{"compound": "MgSiO₃", "space_group": "P2₁/c", "method": "r2SCAN+D3(BJ)", "cell volume (Z = 16) [Å³]": 823.3, "volume per atom [Å³]": 10.29}
{"compound": "Mg₃Rh₄Sn", "space_group": "Im-3m", "method": "r2SCAN meta-GGA", "cell volume V [Å³]": 241.4, "number of atoms in the cell": 16, "volume per atom [Å³]": 15.09}
{"compound": "HgZn₅S₃Se₃", "space_group": "P3m1", "method": "DFT (PBE)", "unit cell volume [Å³]": 274.9, "number of formula units Z": 1}
{"compound": "VP2O7", "space_group": "P21", "method": "r2SCAN meta-GGA", "volume of the conventional unit cell [Å³]": 251.6, "number of formula units Z": 2}
{"compound": "CoTiO₃", "space_group": "R-3", "method": "MACE-MPA-0 (machine-learned potential)", "remark": "not the ground state", "unit cell volume (hexagonal axes) [Å³]": 319.5, "number of atoms in the cell": 30}
{"compound": "Rb₂NiC₂O₆", "space_group": "Fdd2", "method": "PBE+U", "volume of the unit cell [Å³]": 1451, "number of formula units Z": 8}
{"compound": "pyrite-type SiO₂", "space_group": "Pa-3", "method": "MACE-MPA-0 (machine-learned potential)", "unit cell volume (Z = 4) [Å³]": 89.97}
{"compound": "PbCl2-type BaI₂", "method": "DFT (PBE)", "volume of the unit cell [Å³]": 527.9, "number of formula units Z": 4, "volume per atom [Å³]": 43.99}